Formula & Symmetry & Theory & Directionally averaged Drude plasma energy [eV] \\
\hline
Al3Mo & Immm, No. 71 & r2SCAN, from the Fermi surface & 3.03 \\
Sr3Ca2Pt4Zn2P6 & P-3m1 & r2SCAN, from the Fermi surface & 4.38 \\
Ti5Sc12N18 & P-1, No. 2 & r2SCAN, from the Fermi surface & 2.89 \\
Rh3Ni & P6_3/mmc, No. 194 & r2SCAN, from the Fermi surface & 5.63 \\